Simulation summary

Q: What does PBE+D3(BJ) give for a neutral vacancy on the Ge sublattice (VGe) (next to 3 Ge and 1 Sn) in tin germanide SnGe3 (space group R3m) (calculated in a cell of 28 atoms)?
A: The average DOS within approximately ±0.4 eV of the Fermi level is 0.248 states/eV per atom.

In experiments on W (Im-3m), the shear modulus is 160.6 GPa (293 K), the Young's modulus is 407 GPa (wire), the C11 is 522.39 GPa (cubic, single crystal, 297 K), the C12 is 198 GPa (cubic, single crystal, 293 K) and the C44 is 151 GPa (bcc, single crystal, 298 K).
Task: estimate the DFT (PBEsol) result for W.
Answer: average DOS within approximately ±0.4 eV of the Fermi level 0.482 states/eV per atom, Voigt–Reuss–Hill shear modulus 157.2 GPa, aggregate Young's modulus Y (VRH) 406.3 GPa, stiffness matrix element C11 548.4 GPa, stiffness matrix element C12 214.9 GPa and stiffness matrix element C44 151.1 GPa

Task: estimate the LAK result for the Al-Rh compound AlRh (space group R-3m).
Answer: average DOS within approximately ±0.4 eV of the Fermi level 0.294 states/eV per atom

Task: estimate the DFT (PBE) result for the Ti-Ru compound TiRu2 (space group I4/mcm).
Answer: average DOS within approximately ±0.4 eV of the Fermi level 1.053 states/eV per atom

Task: estimate the rSCAN result for the tantalum titanium carbide TaTiC2 (space group P4/mmm) (remark: doubtful).
Answer: average DOS within approximately ±0.4 eV of the Fermi level 0.282 states/eV per atom